According to HSE06, BeLiSi₃N₅ [P2₁] has a cell volume (20 atoms) of 179.2 Å³ and a volume per atom of 8.960 Å³.
According to PET-OMAD-S (machine-learned potential), ZnCdSe₂ [P3m1] has a cell volume (16 atoms) of 403.0 Å³.
At the BLYP level, columbite-type Nb₂MgO₆ shows a volume of the unit cell of 431.6 Å³, a number of formula units Z of 4 and a volume per atom of 11.99 Å³.
According to r2SCAN+D4, SiBr₂ [P-1] has a unit-cell volume of 176.8 Å³ and a number of formula units Z of 2.
According to r2SCANh, Ba6ZrO8 [Fm-3m] has a unit cell volume (60 atoms) of 1244 Å³ and a volume per atom of 20.73 Å³.
According to r2SCAN, B₅N₃As₂ [Cm] has a unit cell volume of 173.7 Å³ and a number of atoms in the cell of 20.
At the r2SCAN level, Pt₂Fe₄Y [P4₂/mnm] shows a unit-cell volume (14 atoms) of 224.4 Å³.
According to SevenNet-0 (machine-learned potential), RhIrNb₂ [P4/mmm] has a conventional cell volume (Z = 1) of 64.63 Å³.
At the r2SCAN level, CoRe₄Si [I422] shows a unit cell volume (Z = 2) of 160.7 Å³.
According to PBEsol, Ta₄V₂Ti₃HfC₁₀ [Pm] has a volume of the conventional unit cell of 206.8 Å³, a number of formula units Z of 1 and a volume per atom of 10.34 Å³.
According to PBEsol, ZnCoZrSc [P4mm] has a cell volume V (4 atoms) of 66.12 Å³ and a volume per atom of 16.53 Å³.
According to PBEsol, NbMo3 [Cmmm] has a unit-cell volume (8 atoms) of 126.6 Å³.
At the PBEsol level, PtY [Cmcm] shows a cell volume V (8 atoms) of 172.0 Å³ and a volume per atom of 21.50 Å³.
According to r2SCAN, SbTaO₄ [Cmc2₁] has a volume of the unit cell (24 atoms) of 330.6 Å³.
At the r2SCAN level, Ge₃Si [C2/m] shows a cell volume V (16 atoms) of 353.0 Å³ and a volume per atom of 22.06 Å³.
At the LDA level, NbBr₅ [P-1] shows a unit cell volume of 334.8 Å³ and a number of atoms in the cell of 12.